Computed values

Al3As2GaSb2 (space group No. 5) | r²SCAN+rVV10 | cell volume V: 410.6 Å³ | number of formula units Z: 2
Mg5Zn2Se7 (space group Immm) | r2SCAN | cell volume: 559.0 Å³ | number of formula units Z: 2
Ga5AlP4Bi2 (space group Pmm2) | PBEsol | cell volume (12 atoms): 281.7 Å³
intermetallic Ag2CuAl9 (space group No. 164) | EAM (force field) | unit cell volume (Z = 1): 195.8 Å³
Ga2Rb2SSe3 (space group No. 1) | HSE06 | cell volume (8 atoms): 261.9 Å³
W2AlSi3 (tungsten aluminum silicide) (space group No. 99) | r2SCAN | unit cell volume: 82.92 Å³ | number of formula units Z: 1 | volume per atom: 13.82 Å³
WAl2Mo2C5 (tungsten aluminum molybdenum carbide) (space group No. 160) | r2SCAN | cell volume V (hexagonal axes, 30 atoms): 303.4 Å³
LaCrH6 (lanthanum chromium hydride) (space group No. 166) | MACE-MPA-0 (machine-learned potential) (remark: not the ground state) | unit cell volume (hexagonal axes): 223.5 Å³ | number of atoms in the cell: 24 | volume per atom: 9.311 Å³
Ti4CrN4 (titanium chromium nitride) (space group No. 87) | r2SCAN | unit-cell volume: 184.2 Å³ | number of atoms in the cell: 18
Al4As2Ga3InP6 (space group No. 6) | PET-OMat-S+D3(BJ) (machine-learned potential) | volume of the unit cell: 343.3 Å³ | number of formula units Z: 1
full-Heusler Co2FeIn | PET-OMat-S (machine-learned potential) | cell volume V: 213.0 Å³ | number of atoms in the cell: 16 | volume per atom: 13.32 Å³
ScOCl (space group C2/m) | rVV10 | unit cell volume (24 atoms): 437.6 Å³ | volume per atom: 18.23 Å³
Pd4CuGaAs (space group P4/mmm) | HSE06 | unit cell volume (Z = 1): 105.4 Å³
GaAl3N4 (gallium aluminum nitride) (space group No. 38) | r²SCAN-L | unit cell volume: 170.7 Å³ | number of atoms in the cell: 16
intermetallic CuAu2Zn3 (space group No. 123) | r²SCAN+rVV10 | volume of the conventional unit cell: 86.15 Å³ | number of formula units Z: 1 | volume per atom: 14.36 Å³
La3CuO2S3 (space group Pnma) | revPBE+D3 | conventional cell volume: 670.0 Å³ | number of atoms in the cell: 36
AlAsBiIn (space group No. 25) | r²SCAN+SOC | unit cell volume (4 atoms): 120.3 Å³ | volume per atom: 30.08 Å³
NbCr2Al (space group P42/mmc) | PBEsol | volume of the conventional unit cell: 109.1 Å³ | number of formula units Z: 2
milotaite (PdSbSe) | PBEsol | volume of the conventional unit cell (Z = 4): 251.6 Å³ | volume per atom: 20.96 Å³
CsCl-type AlTi | LDA | cell volume V: 30.61 Å³ | number of formula units Z: 1
BaGdO (barium gadolinium oxide) (space group No. 129) | r2SCAN | unit-cell volume: 209.4 Å³ | number of formula units Z: 2 | volume per atom: 34.90 Å³
ClK2PRb2 (space group No. 166) | PET-OMat-S (machine-learned potential) | volume of the unit cell (hexagonal axes): 782.1 Å³ | number of atoms in the cell: 18 | volume per atom: 43.45 Å³
intermetallic Ni3Cu3In2 (space group No. 25) | PBEsol | unit cell volume: 104.0 Å³ | number of formula units Z: 1
Ta5Ge3 (tantalum germanide) (space group No. 140) | r2SCAN | volume of the unit cell: 529.0 Å³ | number of atoms in the cell: 32